Simulation summary

crystal  symmetry  method  result
monoclinic ZrS3  P2_1/m  r2SCAN+rVV10  unit-cell volume (8 atoms) 167.3 Å³
hexagonal HfGaAl  P-6m2  DFT-LDA  unit-cell volume 49.81 Å³; number of atoms in the cell 3; volume per atom 16.60 Å³
trigonal In3GaN4  P3m1  SevenNet-0 (machine-learned potential)  unit-cell volume 119.9 Å³; number of atoms in the cell 8; volume per atom 14.99 Å³
tetragonal LaSbOSe2  P4/nmm  r2SCAN+rVV10  unit-cell volume 239.7 Å³; number of formula units Z 2